First-principles data

r2SCAN+rVV10 with HSE06 band edges gives the Fe_{W} defect in ordered W0.5Mo0.5S2 (#164) (remark: further charges may be stable) a trap level Et − Ev (0/+) of 0.32 eV, a trap depth Ec − Et (0/+) of 1.02 eV, a trap level Et − Ev (−/0) of 0.56 eV and a trap depth Ec − Et (−/0) of 0.78 eV. r2SCAN with HSE06 band edges gives the V_{Ba} defect in Ba2AlNbO6 (#225) (remark: further charges may be stable) a trap level Et − Ev (−/2+) of 0.51 eV, a trap depth Ec − Et (−/2+) of 3.97 eV, a trap level Et − Ev (2−/−) of 0.59 eV and a trap depth Ec − Et (2−/−) of 3.89 eV. r2SCAN with HSE06 band edges gives the N_{Se} defect in wurtz-stannite Cu2MgSiSe4 (site 2a: 0 0.7 0.34) (remark: further charges may be stable) a trap level Et − Ev (−/0) of 0.46 eV and a trap depth Ec − Et (−/0) of 1.64 eV. r2SCAN with HSE06 band edges gives Al on Hf's site in Hf7ZrO16 (P1) (site 1a at 0.53 0.03 0.56) a trap level Et − Ev (−/+) of 1.13 eV and a trap depth Ec − Et (−/+) of 4.78 eV.